Simulation summary

With r2SCAN, we obtain for Ti2NbAs2 (P4/mbm) a ΔE$_{hull}$ of 83 meV atom⁻¹, a cohesive energy of the solid of 5.14 eV atom⁻¹, a density of states at the Fermi level of 0.58 per eV per atom, a bare electronic specific heat coefficient γ of 6.80 mJ/(mol K²) and a volumetric mass density of 6.91 g/cc.
Calculations on CaMn$_{3}$V$_{4}$O$_{12}$ (C2/m, No. 12) with r2SCAN+U yield a ΔE$_{hull}$ of 25 meV atom⁻¹, a density of states at the Fermi level of 0.05 per eV per atom, a bare electronic specific heat coefficient γ of 2.4 mJ/(mol K²) and a volumetric mass density of 4.91 g/cc.
Calculations on ScFeBC (P4/nmm) with r2SCAN yield a ΔE$_{hull}$ of 77 meV atom⁻¹, a cohesive energy of the solid of 6.08 eV atom⁻¹, a density of states at the Fermi level of 0.30 per eV per atom, a bare electronic specific heat coefficient γ of 2.88 mJ/(mol K²) and a volumetric mass density of 4.71 g/cc.
Calculations on Zr4MoAl3 (I4/mmm) with PBEsol+DMFT yield a Sommerfeld coefficient γ of 11.536 mJ/(mol K²).
With PBEsol+DMFT, we obtain for PdRu6Sn4 (P3m1) a Sommerfeld coefficient γ of 43.44 mJ/(mol K²).
Calculations on Ga$_{2}$Te$_{3}$ (gallium sesquitelluride) (Cm, No. 8) with r2SCAN+rVV10 yield a ΔE$_{hull}$ of 95 meV atom⁻¹, a cohesive energy of the solid of 3.00 eV atom⁻¹, a density of states at the Fermi level of 0.24 per eV per atom, a bare electronic specific heat coefficient γ of 2.80 mJ/(mol K²), a volumetric mass density of 5.55 g/cc and a ΔH$_{f}$ (incl. SOC) of -0.283 eV atom⁻¹. Experiment gives Ga2Te3 (F-43m) a cohesive energy of 3.04 eV per atom (heats of formation) and a formation enthalpy of -193 kJ/mol (298 K, calorimetry). Experiment gives Ga2Te3 (zinc blende, F-43m) a density of 5.57 g/cm³.
With r2SCAN+rVV10, we obtain for La-Ta-O glass (cation ratio La:Ta = 60:40) (remark: a learned potential made the glass) a S$_{vib}$ at T = 300 K of 2.85 k_B per atom and a zero-point energy of 60.2 meV atom⁻¹.
Calculations on PtAl$_{4}$ (I4/mmm, No. 139) with r2SCAN yield an entropy at 298.15 K of 142.30 J/(mol K).
Calculations on Ca$_{2}$AgAu$_{4}$Al$_{3}$ (P$\bar{4}$m2, No. 115) with r2SCAN yield a ΔE$_{hull}$ of 53 meV atom⁻¹, a cohesive energy of the solid of 3.74 eV atom⁻¹, a density of states at the Fermi level of 0.41 per eV per atom, a bare electronic specific heat coefficient γ of 9.7 mJ/(mol K²), a volumetric mass density of 8.50 g/cc and a ΔH$_{f}$ (incl. SOC) of -0.610 eV atom⁻¹.
Calculations on MgCdSSe (Pmm2, No. 25) with r2SCAN yield a lowest q = 0 optical phonon frequency ν$_{opt}$ (minus sign if imaginary) of 66.41 1/cm, a mean coefficient of linear thermal expansion at T = 300 K of 4.671 10⁻⁶/K, an overall Grueneisen parameter (T = 300 K) of 0.524, a C$_{p}$(300 K) of 92.28 J/(mol K) and an entropy at 298.15 K of 136.20 J/(mol K).
Calculations on Lu$_{3}$Be$_{2}$Si$_{4}$ (C2/m, No. 12) with r2SCAN yield a ΔE$_{hull}$ of 0.0 meV atom⁻¹, a cohesive energy of the solid of 5.04 eV atom⁻¹, a density of states at the Fermi level of 0.23 per eV per atom, a bare electronic specific heat coefficient γ of 4.95 mJ/(mol K²) and a volumetric mass density of 7.33 g/cc.
With r2SCAN, we obtain for U$_{2}$C$_{2}$S (C2/c, No. 15) a ΔE$_{hull}$ of 0.0 meV atom⁻¹, a cohesive energy of the solid of 6.74 eV atom⁻¹, a density of states at the Fermi level of 0.55 per eV per atom, a bare electronic specific heat coefficient γ of 6.50 mJ/(mol K²), a volumetric mass density of 10.35 g/cc and a ΔH$_{f}$ (incl. SOC) of -0.934 eV atom⁻¹.
Calculations on MgPd2Cu (I4/mmm) with r2SCAN yield a ΔE$_{hull}$ of 0.0 meV atom⁻¹, a cohesive energy of the solid of 3.93 eV atom⁻¹, a density of states at the Fermi level of 0.22 per eV per atom, a bare electronic specific heat coefficient γ of 2.08 mJ/(mol K²) and a volumetric mass density of 8.80 g/cc.
Calculations on WCr$_{4}$ (I4/m, No. 87) with r2SCAN yield a ΔE$_{hull}$ of 125 meV atom⁻¹, a cohesive energy of the solid of 4.26 eV atom⁻¹, a density of states at the Fermi level of 0.20 per eV per atom, a bare electronic specific heat coefficient γ of 2.35 mJ/(mol K²), a volumetric mass density of 9.75 g/cc and a ΔH$_{f}$ (incl. SOC) of 0.131 eV atom⁻¹.
Calculations on Ca$_{2}$CoNbO$_{6}$ (P2$_{1}$/c, No. 14) with r2SCAN+U yield a vibrational entropy at 50 K of 6 J/(mol K), a vibrational entropy at 100 K of 33 J/(mol K), a vibrational entropy at 200 K of 108 J/(mol K), a vibrational entropy at 298 K of 176 J/(mol K), a vibrational entropy at 600 K of 325 J/(mol K) and a vibrational entropy at 1000 K of 447 J/(mol K).
Calculations on PdPt$_{2}$AgB (P4/mmm, No. 123) with r2SCAN yield a ΔE$_{hull}$ of 75 meV atom⁻¹, a cohesive energy of the solid of 5.08 eV atom⁻¹, a density of states at the Fermi level of 0.11 per eV per atom, a bare electronic specific heat coefficient γ of 1.25 mJ/(mol K²), a volumetric mass density of 14.02 g/cc and a ΔH$_{f}$ (incl. SOC) of -0.150 eV atom⁻¹.